Computed values

Bi2Cu5B4O14 (space group P-1, #2) | r2SCAN | highest magnetic moment on any atom: 0.69 μB | volume magnetization μ0M: 0.04 T | energetic preference for ferromagnetism over the lowest-lying alternative ordering: -7 meV per magnetic atom
CuZn2O3 (space group Pm, #6) | r2SCAN | highest magnetic moment on any atom: 0.59 μB | volume magnetization μ0M: 0.00 T | energetic preference for ferromagnetism over the lowest-lying alternative ordering: -42 meV per magnetic atom
Ca2FeO4 (space group Cmce, #64) | r2SCAN (remark: the magnetic order is undecided) | highest magnetic moment on any atom: 3.04 μB | volume magnetization μ0M: 0.53 T | Fermi-level spin polarization magnitude: 32 % | energetic preference for ferromagnetism over the lowest-lying alternative ordering: 1 meV per magnetic atom
ZrNbMn3Zn (space group P-3m1, #164) | r2SCAN | highest magnetic moment on any atom: 3.30 μB | volume magnetization μ0M: 0.00 T | Fermi-level spin polarization magnitude: 0.00 % | energetic preference for ferromagnetism over the lowest-lying alternative ordering: -113 meV per magnetic atom
La3O4 (space group P-3m1, #164) | r2SCAN | highest magnetic moment on any atom: 0.18 μB | volume magnetization μ0M: 0.00 T | Fermi-level spin polarization magnitude: 0.00 % | energetic preference for ferromagnetism over the lowest-lying alternative ordering: -5.7 meV per magnetic atom
CrV2Te3 (space group P63/mcm, #193) | r²SCAN+rVV10 | highest magnetic moment on any atom: 3.70 μB | volume magnetization μ0M: 0.34 T | Fermi-level spin polarization magnitude: 100 % | energetic preference for ferromagnetism over the lowest-lying alternative ordering: -85 meV per magnetic atom
CaLa5 (space group P-3m1, #164) | r2SCAN | highest magnetic moment on any atom: 0.41 μB | volume magnetization μ0M: 0.00 T | Fermi-level spin polarization magnitude: 0.00 % | energetic preference for ferromagnetism over the lowest-lying alternative ordering: -20 meV per magnetic atom
MnZrGeN3 (space group P1, #1) | r2SCAN | highest magnetic moment on any atom: 3.76 μB | volume magnetization μ0M: 0.09 T | Fermi-level spin polarization magnitude: 3 % | energetic preference for ferromagnetism over the lowest-lying alternative ordering: -299 meV per magnetic atom
ZrVSn (space group I4/mmm, #139) | r2SCAN | highest magnetic moment on any atom: 1.88 μB | volume magnetization μ0M: 0.00 T | Fermi-level spin polarization magnitude: 0.00 % | energetic preference for ferromagnetism over the lowest-lying alternative ordering: -192 meV per magnetic atom
LaFeSnO5 (space group P-1, #2) | r²SCAN+U+rVV10 | highest magnetic moment on any atom: 3.75 μB | volume magnetization μ0M: 0.00 T | energetic preference for ferromagnetism over the lowest-lying alternative ordering: -11 meV per magnetic atom
ruthenium oxide (RuO2) (space group Pbcn, #60) | r2SCAN | highest magnetic moment on any atom: 0.78 μB | volume magnetization μ0M: 0.00 T | Fermi-level spin polarization magnitude: 0.00 % | energetic preference for ferromagnetism over the lowest-lying alternative ordering: -65 meV per magnetic atom
Ba7Bi3 (space group I4/mmm, #139) | r²SCAN+rVV10 | highest magnetic moment on any atom: 0.05 μB | volume magnetization μ0M: 0.00 T | Fermi-level spin polarization magnitude: 0.00 % | energetic preference for ferromagnetism over the lowest-lying alternative ordering: -25 meV per magnetic atom
Ba3Ca4 (space group I4/mmm, #139) | r2SCAN | highest magnetic moment on any atom: 0.10 μB | volume magnetization μ0M: 0.00 T | Fermi-level spin polarization magnitude: 0.00 %
Cu2MnTe3 (space group Fdd2, #43) | r2SCAN | highest magnetic moment on any atom: 4.14 μB | volume magnetization μ0M: 0.27 T | Fermi-level spin polarization magnitude: 14 % | energetic preference for ferromagnetism over the lowest-lying alternative ordering: 12 meV per magnetic atom
Mn4FeGe (space group Cmmm, #65) | r2SCAN | highest magnetic moment on any atom: 3.42 μB | volume magnetization μ0M: 0.00 T | Fermi-level spin polarization magnitude: 0.00 % | energetic preference for ferromagnetism over the lowest-lying alternative ordering: -164 meV per magnetic atom
Ba6Sr2Ni (space group Fm-3m, #225) | r2SCAN (remark: the magnetic order is undecided) | highest magnetic moment on any atom: 0.12 μB | volume magnetization μ0M: 0.02 T | Fermi-level spin polarization magnitude: 17 %